First-principles data

In₄MgNi (Cmcm) was studied in r2SCAN meta-GGA, where its small-sphere absorption in water over the 400–700 nm range equals 9.8 μm²/μm³ and its small-sphere absorption in water over the 700–1350 nm range equals 2.8 μm²/μm³.
Within r2SCAN meta-GGA, Ba3In2Sn2 (C2/m) is found to have a small-sphere absorption in water over the 400–700 nm range of 16 μm²/μm³ and a small-sphere absorption in water over the 700–1350 nm range of 6.1 μm²/μm³.
Within r2SCAN meta-GGA, GaIr₄Zn₅ (C2/m) is found to have a small-sphere absorption in water over the 400–700 nm range of 17 μm²/μm³ and a small-sphere absorption in water over the 700–1350 nm range of 4.7 μm²/μm³.
Pd3ZnIn2 (P4/mmm) was studied in r2SCAN meta-GGA, where its small-sphere absorption in water over the 400–700 nm range equals 33 μm²/μm³ and its small-sphere absorption in water over the 700–1350 nm range equals 1.9 μm²/μm³.